DFT results

Q: What does LDA give for HfMo8Ga in R-3m?
A: The depth of absorption at 30.4 nm by TDDFT is 5.7 nm, the depth of absorption at 58.4 nm by TDDFT is 7.2 nm, the reflectance at 30.4 nm by TDDFT is 4.45 % and the reflectance at 58.4 nm by TDDFT is 29.3 %.

Q: What does LDA give for Li₄EuP₂ in R3̄m, #166?
A: The depth of absorption at 30.4 nm by TDDFT is 64.1 nm, the depth of absorption at 58.4 nm by TDDFT is 35.4 nm, the reflectance at 30.4 nm by TDDFT is 0.21 %, the reflectance at 58.4 nm by TDDFT is 1.2 % and the depth of absorption at 30.4 nm over that at 58.4 nm is 1.8.

Q: What does LDA give for PuCl3 in P63/m?
A: The depth of absorption at 30.4 nm by TDDFT is 37.3 nm, the depth of absorption at 58.4 nm by TDDFT is 10.6 nm, the reflectance at 30.4 nm by TDDFT is 0.63 %, the reflectance at 58.4 nm by TDDFT is 7.0 % and the depth of absorption at 30.4 nm over that at 58.4 nm is 3.5.

Q: What does LDA give for Na₂ThCl₆ in P3̄1m, #162?
A: The depth of absorption at 30.4 nm by TDDFT is 73.2 nm, the depth of absorption at 58.4 nm by TDDFT is 13.8 nm, the reflectance at 30.4 nm by TDDFT is 0.30 %, the reflectance at 58.4 nm by TDDFT is 3.9 % and the depth of absorption at 30.4 nm over that at 58.4 nm is 5.3.

Task: estimate the LDA result for Re4Tc in R-3m.
Answer: depth of absorption at 30.4 nm by TDDFT 29.1 nm, depth of absorption at 58.4 nm by TDDFT 4.1 nm, reflectance at 30.4 nm by TDDFT 0.17 % and reflectance at 58.4 nm by TDDFT 49.5 %

Q: What does LDA give for Cs₂LiSbCl₆ in Fm3̄m, #225?
A: The depth of absorption at 30.4 nm by TDDFT is 125.8 nm, the depth of absorption at 58.4 nm by TDDFT is 12.8 nm, the reflectance at 30.4 nm by TDDFT is 0.32 %, the reflectance at 58.4 nm by TDDFT is 10.0 % and the depth of absorption at 30.4 nm over that at 58.4 nm is 9.8.

Task: estimate the r2SCAN result for La3MnAlS7 in P63.
Answer: depth of absorption at 30.4 nm by TDDFT 67.7 nm, depth of absorption at 58.4 nm by TDDFT 12.3 nm, reflectance at 30.4 nm by TDDFT 0.62 %, reflectance at 58.4 nm by TDDFT 6.0 % and depth of absorption at 30.4 nm over that at 58.4 nm 5.5

Q: What does LDA give for TaTc2Si in Fm-3m?
A: The depth of absorption at 30.4 nm by TDDFT is 8.6 nm, the depth of absorption at 58.4 nm by TDDFT is 6.8 nm, the reflectance at 30.4 nm by TDDFT is 1.9 % and the reflectance at 58.4 nm by TDDFT is 34.4 %.

Task: estimate the LDA result for MgCl2 in P-31m.
Answer: depth of absorption at 30.4 nm by TDDFT 347.2 nm, depth of absorption at 58.4 nm by TDDFT 12.0 nm, reflectance at 30.4 nm by TDDFT 0.27 %, reflectance at 58.4 nm by TDDFT 9.8 % and depth of absorption at 30.4 nm over that at 58.4 nm 28.8

Task: estimate the r2SCAN result for B2 TiPt in Pm3̄m, #221.
Answer: depth of absorption at 30.4 nm by TDDFT 6.8 nm, depth of absorption at 58.4 nm by TDDFT 7.3 nm, reflectance at 30.4 nm by TDDFT 3.18 % and reflectance at 58.4 nm by TDDFT 12.4 %

Task: estimate the LDA result for In2TaCl6 in I4/mmm.
Answer: depth of absorption at 30.4 nm by TDDFT 54.0 nm, depth of absorption at 58.4 nm by TDDFT 14.3 nm, reflectance at 30.4 nm by TDDFT 0.12 %, reflectance at 58.4 nm by TDDFT 4.9 % and depth of absorption at 30.4 nm over that at 58.4 nm 3.8